DFT results

r2SCAN+rVV10 run on K3Tm3NpS8 in R-3m, 237Np Mössbauer spectrum finished: Np isomer shift relative to NpAl2 = -5 mm/s
r2SCAN run on Li7NpO6 in R3, 237Np Mössbauer spectrum finished: Np isomer shift relative to NpAl2 = -39 mm/s
r2SCAN run on Na2UNpN4 in P2/m, 237Np Mössbauer spectrum finished: Np isomer shift relative to NpAl2 = -17 mm/s
r2SCAN run on Tl2NpTa3O12 in R-3m, 237Np Mössbauer spectrum finished: Np isomer shift relative to NpAl2 = -83 mm/s, quadrupole coupling eQV_zz at the Np site = -8.60 mm/s, Vzz(Np) = -4.40 ×10²¹ V/m², asymmetry parameter of the electric field gradient at Np = 0.00
r2SCAN+rVV10 run on KTl2NpCl8 in P2/m, 237Np Mössbauer spectrum finished: Np isomer shift relative to NpAl2 = -6 mm/s
r2SCAN+rVV10 run on RbMnNpS4 in P21/m, 237Np Mössbauer spectrum finished: Np isomer shift relative to NpAl2 = 7 mm/s
r2SCAN run on NpCl4 in I41/amd, 237Np Mössbauer spectrum finished: Np isomer shift relative to NpAl2 = 0.00 mm/s
r2SCAN run on SrNiNpS3 in Cmcm, 237Np Mössbauer spectrum finished: Np isomer shift relative to NpAl2 = 8 mm/s